Simulation summary

| Compound | Symmetry | Method | Result |
|---|---|---|---|
| tetragonal Rb₂Mg₂PBi | P4mm, no. 99 | PET-MAD-S 1.6 (machine-learned potential) | cell volume 185.6 Å³; number of formula units Z 1; volume per atom 30.93 Å³ |
| L12 YPd₃ | - | PET-OMat-S (machine-learned potential) | cell volume (Z = 1) 70.22 Å³ |
| rhombohedral PbHg₄Se₂Te₃ | R3m, no. 160 | DFT (LDA) | cell volume (hexagonal axes) 996.5 Å³; number of atoms in the cell 30; volume per atom 33.22 Å³ |
| monoclinic SiAsS₃ | C2/m, no. 12 | rev-vdW-DF2 | cell volume 442.2 Å³; number of formula units Z 4 |
| Zn4GeSiO8 | I-4 | DFT-PBEsol | cell volume (28 atoms) 328.3 Å³ |
| NiAs-type magnesium selenide | - | DFT-r2SCAN | cell volume (Z = 2) 82.20 Å³ |
| cubic Sr₂AuSb | Fm3̄m, no. 225 | TPSS | cell volume 491.7 Å³; number of formula units Z 4 |
| tetragonal Cu₂GaAlTe₄ | I4̄, no. 82 | HSE06+D3 | cell volume 420.3 Å³; number of atoms in the cell 16 |
| orthorhombic Sn₂TaSe₂ | Fmm2, no. 42 | rev-vdW-DF2 | cell volume 486.0 Å³; number of atoms in the cell 20; volume per atom 24.30 Å³ |
| CaF2-type platinum dialuminide | - | LAK | cell volume 207.7 Å³; number of formula units Z 4; volume per atom 17.31 Å³ |
| triclinic Ca₇BeMn₈Te₈O₄₈ | P1, no. 1 | r2SCAN+U | cell volume 891.4 Å³; number of atoms in the cell 72 |
| tetragonal beryllium silicate | I4̄2d, no. 122 | DFT-PBEsol | cell volume (Z = 4) 227.6 Å³ |
| diamond cubic silicon | Fd3̄m, no. 227 | PET-OMAD-S (machine-learned potential) | cell volume 160.4 Å³; number of atoms in the cell 8; volume per atom 20.05 Å³ |
| tetragonal KLiMgSiTe₄ | I4̄, no. 82 | DFT-HSE06 | cell volume 523.5 Å³; number of formula units Z 2 |
| Heusler ScCu2In | Fm-3m | DFT-PBEsol | cell volume 251.0 Å³; number of formula units Z 4 |
| monoclinic HfTiVTa₂C₅ | Pm, no. 6 | DFT-r2SCAN | cell volume (Z = 2) 215.7 Å³; volume per atom 10.79 Å³ |
| rhombohedral V₁₄Mo₁₄O₇₆Se | R3, no. 146 | r2SCAN+rVV10 | cell volume (hexagonal axes) 4363 Å³; number of atoms in the cell 315 |
| trigonal SrMg₂Sb₂ | P3̄m1, no. 164 | PET-OMat-S (machine-learned potential) | cell volume 154.1 Å³; number of formula units Z 1 |
| cubic V₄SiSe₈ | F4̄3m, no. 216 | PET-OMat-S (machine-learned potential) | cell volume (52 atoms) 1046 Å³; volume per atom 20.12 Å³ |
| Bi2TeSe2 | P-3m1 | r2SCAN+rVV10 | cell volume 157.8 Å³; number of atoms in the cell 5 |
| tetragonal Co₂Be₉Ge | P4̄m2, no. 115 | DFT-r2SCAN | cell volume (Z = 1) 99.96 Å³ |
| Pb7S5Se2 | C2/m | PET-MAD-S 1.6 (machine-learned potential) | cell volume (28 atoms) 771.3 Å³; volume per atom 27.55 Å³ |
| rhombohedral MgScGaO₄ | R3m, no. 160 | SevenNet-0 (machine-learned potential) | cell volume (hexagonal axes, Z = 3) 243.4 Å³ |
| rhombohedral PdCu₂Zn₂ | R3̄m, no. 166 | r2SCAN+D3(BJ) | cell volume (hexagonal axes, Z = 3) 189.8 Å³ |